MS1 run on Ag2S3 (space group Fdd2) (remark: doubtful: it relaxed to a cell whose proportions differ from the given one's by over 8%) finished: cell volume = 1006 Å³, number of atoms in the cell = 40
r²SCAN run on paraelectric antimony sulfoiodide (space group Pnma) finished: cell volume = 384.2 Å³, number of formula units Z = 4, volume per atom = 32.02 Å³
HSE run on InAlS2 (space group I-42d) finished: cell volume (16 atoms) = 401.0 Å³
GGA-PBEsol run on K2AgAuTe2 (space group C2/m) finished: cell volume = 404.5 Å³, number of atoms in the cell = 12
r²SCAN+U run on FeTi3TaO10 (space group C2/m) finished: cell volume = 710.4 Å³, number of atoms in the cell = 60
GGA-PBEsol run on BaSrInRh3O8 (space group R3m) finished: cell volume (hexagonal axes) = 611.5 Å³, number of formula units Z = 3
GGA-PBEsol run on rhombohedral KO3I (space group R3m) finished: cell volume (hexagonal axes, 15 atoms) = 255.5 Å³
PET-MAD-S 1.6 (machine-learned potential) run on CaPdAu6 (space group I4/mmm) finished: cell volume (16 atoms) = 290.9 Å³
r²SCAN run on HfBe2 (space group P6_3/mmc) finished: cell volume = 78.30 Å³, number of formula units Z = 2, volume per atom = 13.05 Å³
rev-vdW-DF2 run on α-nitrogen (space group Pa-3) (remark: doubtful: the pseudopotential, basis or grid may have caused an error) finished: cell volume (8 atoms) = 166.6 Å³
r²SCAN run on Al3P2Bi (space group P-4m2) finished: cell volume = 286.7 Å³, number of atoms in the cell = 12, volume per atom = 23.89 Å³
r²SCAN run on Y3PdLi2 (space group P4/mmm) finished: cell volume = 145.8 Å³, number of atoms in the cell = 6
WC run on Sr2SH2 (space group P-3m1) finished: cell volume (5 atoms) = 102.1 Å³, volume per atom = 20.42 Å³
r²SCAN run on KLiS (space group P63/mmc) finished: cell volume (Z = 2) = 136.4 Å³, volume per atom = 22.74 Å³
AM05 run on Pt2BiSn (space group P-6m2) finished: cell volume = 84.63 Å³, number of atoms in the cell = 4, volume per atom = 21.16 Å³
r²SCAN+rVV10 run on K2AgNbS4 (space group Fddd) finished: cell volume = 1724 Å³, number of formula units Z = 8
GGA-PBEsol run on Gd2Pd6In (space group P-3m1) finished: cell volume (Z = 1) = 166.7 Å³
r²SCAN+U run on NaCu6InO8 (space group Pm-3) finished: cell volume (16 atoms) = 167.4 Å³
AM05 run on thiospinel CuTi2S4 finished: cell volume (56 atoms) = 972.4 Å³
GGA-PBEsol run on Cu3As (space group Pm-3m) finished: cell volume (Z = 1) = 91.40 Å³
GGA-PBE run on Mg6SiSb2Te (space group P-4m2) finished: cell volume = 282.4 Å³, number of atoms in the cell = 10
r²SCAN run on BaSrF4 (space group P-6) finished: cell volume (18 atoms) = 292.9 Å³
GGA-PBE run on tin monoxide (SnO) (space group F-43m) finished: cell volume = 163.2 Å³, number of atoms in the cell = 8
PET-OMat-S (machine-learned potential) run on NiAgAl (space group I4mm) finished: cell volume = 84.46 Å³, number of atoms in the cell = 6
r²SCAN run on Zr2ZnGa3 (space group Cm) finished: cell volume = 207.1 Å³, number of atoms in the cell = 12
r²SCAN run on CaWS4 (space group I41/a) finished: cell volume = 586.7 Å³, number of atoms in the cell = 24
GFN1-xTB (tight binding) run on niobium (Nb) finished: cell volume (2 atoms) = 38.16 Å³
r²SCAN run on LiPbCl3 (space group Pm) finished: cell volume (Z = 1) = 145.1 Å³
MACE-MPA-0 (machine-learned potential) run on Hf2Ge (space group I4/mcm) finished: cell volume (12 atoms) = 232.3 Å³
GGA-PBEsol run on Nb2V3Al (space group P6_3/mmc) finished: cell volume (12 atoms) = 178.1 Å³
vdW-DF2 run on titanium aluminide (TiAl) (space group Fd-3m) finished: cell volume = 270.4 Å³, number of atoms in the cell = 16, volume per atom = 16.90 Å³
MACE-MPA-0 (machine-learned potential) run on MgZn5O6 (space group Cm) finished: cell volume (Z = 2) = 296.8 Å³